| formula | space group | system | functional | calculated band gap E$_{g}$ [eV] |
|---|---|---|---|---|
| Hg$_{2}$SeTe | I$\bar{4}$2d | (1 1 0)-oriented surface, 6.7 Å thin film | HSEsol | 1.32 |
| BiCu$_{6}$Pd$_{2}$Sb | P$\bar{6}$m2 | - | DFT (r2SCAN) | 0.00 |